We ran MACE-MPA-0 (machine-learned potential) on Zr2AlIn [I4/mmm] and found that its unit cell volume is 165.8 Å³ and its number of formula units Z is 2.